Calculated properties

r2SCAN with HSE06 band edges predicts that a film of ZrSi2 on Si(110), with interfacial Pd (remark: this method failed its lab check) has an electron barrier height of 0.49 eV and a hole barrier height of 0.63 eV.

r2SCAN+rVV10 with HSE06 band edges gives a film of R-3m HgIn(01-12) on Fm-3m TbN(100) (remark: this method failed a lab check: a barrier's change between two metals on one substrate; 4f levels left out) an electron barrier height of -0.275 eV and a hole barrier height of 1.00 eV.

r2SCAN with HSE06 band edges gives a film of HfC on 4H-SiC(000-1) (remark: this method failed its lab check) an electron barrier height of 0.11 eV and a hole barrier height of 3.03 eV.

r2SCAN+rVV10 with HSE06 band edges gives a film of Pm-3m LaSn3(100) on Fm-3m CaO(100) (remark: this method failed a lab check: a barrier's change between two metals on one substrate) an electron barrier height of 1.86 eV and a hole barrier height of 3.45 eV.

r2SCAN+rVV10 with HSE06 band edges predicts that a film of Pm-3m FeNi3(110) on F-43m ScPtSb(110) (remark: this method failed a lab check: a barrier's change between two metals on one substrate) has an electron barrier height of 0.79 eV and a hole barrier height of -0.02 eV.

r2SCAN+rVV10 with HSE06 band edges gives a film of Fm-3m Pd(111) on P4/nmm LaCuOSe(102), coincidence cell 3 (remark: this method failed a lab check: a barrier's change between two metals on one substrate) an electron barrier height of 1.97 eV and a hole barrier height of 0.657 eV.

r2SCAN with HSE06 band edges predicts that Cu2As on GaN(000-1) (remark: this method failed its lab check) has an electron barrier height of 2.19 eV and a hole barrier height of 0.96 eV.

r2SCAN with HSE06 band edges gives a film of WSi2 on Si(111), with interfacial Pd (remark: this method failed its lab check) an electron barrier height of 0.62 eV and a hole barrier height of 0.50 eV.